Simulation summary

r²SCAN predicts that BaSn2F6 in C2/c has an enthalpy of formation of -3.0 eV/atom. r²SCAN gives cubic AuPdTi6 in Pm-3, #200 an enthalpy of formation of -0.4 eV/atom. LAK predicts that trigonal HfS2Se4Ti2 in P3m1, #156 (remark: doubtful: it includes the strain energy of another functional's geometry) has an enthalpy of formation of -1.4 eV/atom. r²SCAN+rVV10 gives orthorhombic GdHgKS3 in Cmcm, #63 an enthalpy of formation of -1.5 eV/atom. MACE-MPA-0 (machine-learned potential) gives trigonal Cr3Mo4Nb2 in P-3m1, #164 an enthalpy of formation of 0.1 eV/atom. r²SCAN gives La2ScAu3Al4 in P-4m2 an enthalpy of formation of -0.7 eV/atom. GGA-PBEsol gives cubic PuSe in Pm-3m, #221 an enthalpy of formation of -1.5 eV/atom. r²SCAN predicts that tetragonal Al3C4Y5 in P4/mbm, #127 has an enthalpy of formation of -0.5 eV/atom. r²SCAN gives orthorhombic AlAuMoTi in Pmmm, #47 an enthalpy of formation of -0.4 eV/atom. GGA-PBEsol predicts that rhombohedral HfO6Sc2Zn in R3, #146 has an enthalpy of formation of -3.2 eV/atom. r²SCAN predicts that orthorhombic GaGd4S9Sb in Aea2, #41 has an enthalpy of formation of -1.8 eV/atom. RPA predicts that cubic Al3U in Pm-3m, #221 (based on the r2SCAN crystal structure) has an enthalpy of formation of -0.1 eV/atom. Measurements on Al3U (Pm-3m) find a formation enthalpy of -25.2 kcal/mol. r²SCAN+rVV10 gives tetragonal Cu2NiSi in I4/mmm, #139 an enthalpy of formation of -0.2 eV/atom. GGA-PBEsol gives hexagonal AlGaMg4O7 in P63/mmc, #194 an enthalpy of formation of -2.6 eV/atom. r²SCAN gives hexagonal Fe3Sc2V in P63/mmc, #194 an enthalpy of formation of -0.1 eV/atom. r²SCAN predicts that tetragonal CrO6SbSn in P42nm, #102 has an enthalpy of formation of -1.9 eV/atom. r²SCAN gives tetragonal Hf2In3 in P4/m, #83 an enthalpy of formation of -0.3 eV/atom. r²SCAN gives Ir2Sn in Pnma an enthalpy of formation of 0.0 eV/atom. GGA-PBEsol predicts that cubic IrMgZn2 in Fm-3m, #225 has an enthalpy of formation of -0.3 eV/atom. GGA-PBEsol predicts that tetragonal CdHgSe2 in I-42d, #122 has an enthalpy of formation of -0.4 eV/atom. GGA-PBEsol gives orthorhombic Ag3CuNb6 in Amm2, #38 (remark: doubtful: it relaxed to a cell whose proportions differ from the given one's by over 8%) an enthalpy of formation of 0.1 eV/atom. r²SCAN gives trigonal BaHf2N3 in P-3m1, #164 an enthalpy of formation of -1.6 eV/atom. GGA-PBEsol predicts that TiNi3 in Pmmn has an enthalpy of formation of -0.5 eV/atom. When TiNi3 (P63/mmc) is measured, the formation enthalpy is -140.3 kJ/mol. GGA-PBEsol gives double perovskite AgBr6Cs2Tl an enthalpy of formation of -1.0 eV/atom.